Calculated properties

We ran SG4 on Nb2V3Pt [Cmmm, no. 65] and found that its calculated energy band gap is 0.00 eV. When the (100) facet of Au3Ag7 [C2/m, no. 12] (14.4 Å thick film) is calculated with HSE06, the calculated energy band gap is 0.00 eV.